YAu7Zn5 (space group Imm2) by r2SCAN -> energy above hull 15 meV/atom, cohesive energy 3.11 eV/atom, states at Fermi level 0.32 per eV per atom, unenhanced Sommerfeld coefficient 9.9 mJ/(mol K²), density 13.49 g/cm³, formation energy with spin-orbit coupling -0.395 eV/atom
Hf3Ti2Bi4 (space group C2/m) by r2SCAN -> energy above hull 86 meV/atom, cohesive energy 4.34 eV/atom, states at Fermi level 0.61 per eV per atom, unenhanced Sommerfeld coefficient 12.87 mJ/(mol K²), density 11.65 g/cm³, formation energy with spin-orbit coupling -0.131 eV/atom
Ba3Pd2Ag3 (space group Cmcm) by r2SCAN -> energy above hull 30 meV/atom, cohesive energy 3.27 eV/atom, states at Fermi level 0.35 per eV per atom, unenhanced Sommerfeld coefficient 6.56 mJ/(mol K²), density 6.59 g/cm³
In5P3Te3 (space group Pmm2) by r²SCAN+rVV10 -> energy above hull 17 meV/atom, cohesive energy 3.22 eV/atom, states at Fermi level 0.005 per eV per atom, unenhanced Sommerfeld coefficient 0.13 mJ/(mol K²), density 5.31 g/cm³, formation energy with spin-orbit coupling -0.365 eV/atom
ScSi2 (space group C2/m) by r2SCAN -> energy above hull 103 meV/atom, cohesive energy 4.93 eV/atom, states at Fermi level 0.25 per eV per atom, unenhanced Sommerfeld coefficient 1.74 mJ/(mol K²), density 3.21 g/cm³
Sr2Pd6AuGe (space group C2/m) by r2SCAN -> energy above hull 73 meV/atom, cohesive energy 4.10 eV/atom, states at Fermi level 0.35 per eV per atom, unenhanced Sommerfeld coefficient 8.3 mJ/(mol K²), density 8.56 g/cm³, formation energy with spin-orbit coupling -0.549 eV/atom
Cr2FePd8 (space group C2/m) by r2SCAN -> energy above hull 19 meV/atom, cohesive energy 4.18 eV/atom, states at Fermi level 0.79 per eV per atom, unenhanced Sommerfeld coefficient 20.5 mJ/(mol K²), density 10.46 g/cm³
Sr4Cu3Si (space group Pmm2) by r2SCAN -> energy above hull 57 meV/atom, cohesive energy 3.10 eV/atom, states at Fermi level 0.53 per eV per atom, unenhanced Sommerfeld coefficient 10.00 mJ/(mol K²), density 4.18 g/cm³
Ta4NbSn2 (space group R-3m) by r2SCAN -> energy above hull 87 meV/atom, cohesive energy 6.42 eV/atom, states at Fermi level 0.65 per eV per atom, unenhanced Sommerfeld coefficient 10.64 mJ/(mol K²), density 13.28 g/cm³, formation energy with spin-orbit coupling -0.033 eV/atom
NbCoNi4 (space group F-43m) by r2SCAN -> energy above hull 46 meV/atom, cohesive energy 5.11 eV/atom, states at Fermi level 0.42 per eV per atom, unenhanced Sommerfeld coefficient 5.88 mJ/(mol K²), density 9.10 g/cm³
Co3Ge (space group Cmcm) by r2SCAN -> energy above hull 60 meV/atom, cohesive energy 4.51 eV/atom, states at Fermi level 0.55 per eV per atom, unenhanced Sommerfeld coefficient 5.24 mJ/(mol K²), density 9.17 g/cm³
CaLa5Zn3 (space group P63/mcm) by r2SCAN -> energy above hull 59 meV/atom, cohesive energy 3.08 eV/atom, states at Fermi level 1.06 per eV per atom, unenhanced Sommerfeld coefficient 22.50 mJ/(mol K²), density 5.85 g/cm³
CsCl-type YbRh by r2SCAN -> energy above hull 0.0 meV/atom, cohesive energy 4.43 eV/atom, states at Fermi level 1.82 per eV per atom, unenhanced Sommerfeld coefficient 8.56 mJ/(mol K²), density 12.07 g/cm³, formation energy with spin-orbit coupling -0.748 eV/atom
TiMnCu4In2 (space group P4/mmm) by r2SCAN -> energy above hull 26 meV/atom, cohesive energy 3.64 eV/atom, states at Fermi level 0.40 per eV per atom, unenhanced Sommerfeld coefficient 7.44 mJ/(mol K²), density 8.21 g/cm³
ZnIn (space group P21/m) by r2SCAN -> energy above hull 48 meV/atom, cohesive energy 1.90 eV/atom, states at Fermi level 0.31 per eV per atom, unenhanced Sommerfeld coefficient 1.44 mJ/(mol K²), density 7.20 g/cm³
Ba2IrGaN (space group P4/mmm) by r²SCAN+rVV10 -> energy above hull 122 meV/atom, cohesive energy 4.51 eV/atom, states at Fermi level 0.46 per eV per atom, unenhanced Sommerfeld coefficient 5.40 mJ/(mol K²), density 7.18 g/cm³, formation energy with spin-orbit coupling -0.528 eV/atom